With r2SCAN, we obtain for Ti3N [R-3c] a real part of the dielectric constant at a wavelength of 633 nm of 2.1 and an ε_2 at 633 nm of 22.
With r²SCAN with spin–orbit coupling, we obtain for conduction electrons in HfCu2Se3 [C2/m] (remark: The undoped crystal's own electrons and holes change the coefficient by 10 μV/K or more up to 10¹⁸ per cm³ at 600 K and up to 10¹⁹ at 900 K, and the second set's often at heavier doping and lower temperature too. Those values hang on the gap, and on giving electrons and holes the same relaxation time. r2SCAN usually makes a gap too narrow) a maximum power factor per unit relaxation time (PF/τ) at 300 K of 8.0 ×10¹⁰ W/(m K² s), a maximum power factor per unit relaxation time (PF/τ) at 600 K of 19 ×10¹⁰ W/(m K² s) and a maximum power factor per unit relaxation time (PF/τ) at 900 K of 26 ×10¹⁰ W/(m K² s).
With r²SCAN+U, we obtain for SrMn3P3O12 [Imma] (evaluated at temperature T = 300 K) a grain-interior phonon thermal conductivity parallel to a at 100 nm grain size of 2.8 W m⁻¹ K⁻¹, a lattice thermal conductivity κ_L of an individual 100 nm crystallite along the b axis of 2.0 W m⁻¹ K⁻¹ and an intragranular κ_lat along the c axis (grain size 100 nm) of 3.1 W m⁻¹ K⁻¹.
With revTPSS, we obtain for NaCeP2Se6 [P21/c] a lattice parameter a of 12.242 Å, a b-axis lattice constant of 7.750 Å, a c-axis length of 11.701 Å and a crystallographic angle β of 112.25 °.
With r²SCAN+rVV10, we obtain for YDyGeCl2 [P3m1] an in-plane (ab) hole effective mass of 0.67 mₑ and a c-axis hole effective mass of 17 mₑ.
With r2SCAN, we obtain for Rh substituting for In (site 2 of 2) in ε-InSe [P-6m2] (1 in 16) (remark: doubtful: it includes the strain energy of another functional's geometry) an energy of substitution of 2.29 eV.
Calculations on NbTaCSe2 [C2/m] with rVV10 yield a DOS within ~0.2 eV of E_F of 0.198 states/eV per atom.
Calculations on Zr6N [C2/m] with HSE06 yield a DOS within ~0.4 eV of E_F of 0.571 states/eV per atom.
With r2SCAN, we obtain for Ir4ScLa2Ge3 [P-4m2] a σ_abs/V for a small spherical nanoparticle in water at λ = 400–700 nm of 11 μm²/μm³ and a σ_abs/V for a small spherical nanoparticle in water at λ = 700–1350 nm of 6.6 μm²/μm³.
With DD-PBE0, we obtain for hexagonal lanthanum(III) oxide [P-3m1] (+2.4% shear, axes [0001] and [1-100]) a calculated bandgap energy of 5.68 eV. As measured, unstrained La2O3 (P-3m1) has a band gap of 6.0 eV.
Calculations on RhPdSn4 [P4/mmm] with r2SCAN yield a reflectivity for light of wavelength 450 nm of 55 %, a reflectivity for light of wavelength 550 nm of 56 %, a reflectivity for light of wavelength 633 nm of 57 % and a reflectivity for light of wavelength 650 nm of 57 %.
With r2SCAN, we obtain for Np3LiNa4N8 [R-3m] a heat of formation of -0.87 eV/atom.
Calculations on hcp zinc [P63/mmc] with r2SCAN yield a r.m.s. band velocity at the Fermi level of 1.58 ×10⁶ m/s, a logarithmic moment ω_ln of the Eliashberg function of 11 meV, a coupling-weighted RMS phonon energy of 14 meV, an electron-phonon coupling constant λ times mean square phonon energy of 87 meV², a λ-weighted median phonon energy of 10 meV and a highest phonon energy ħω_max of 28 meV.
With HSE06, we obtain for PbSnFe2 [Imm2] a DOS within ~0.4 eV of E_F of 0.328 states/eV per atom, a spin polarisation near the Fermi level of 3.35 %, a maximum spin magnetic moment on a single atom of 3.089 μB and a formation energy referenced to the P6/mmm phases of FeSn and FePb of 6.766 meV atom⁻¹.
With r2SCAN, we obtain for Pd3MnSr2As4 [P-4m2] a bare plasma frequency ω_pl of 2.95 eV, a root mean square (RMS) electron velocity on the Fermi surface of 4.70 ×10⁵ m/s, a ρ_0 × λ of 29.3 ×10⁻¹⁶ Ω m², a smallest principal plasma frequency of 1.00 eV, a largest principal plasma frequency of 3.54 eV and a ρλ product along the best axis of 20.8 ×10⁻¹⁶ Ω m².
Calculations on CaSr5 [Pmmn] with r2SCAN yield a bare plasma frequency ω_pl of 3.01 eV, a root mean square (RMS) electron velocity on the Fermi surface of 4.66 ×10⁵ m/s, a ρ_0 × λ of 27.6 ×10⁻¹⁶ Ω m², a smallest principal plasma frequency of 2.91 eV, a largest principal plasma frequency of 3.10 eV and a ρλ product along the best axis of 26.5 ×10⁻¹⁶ Ω m².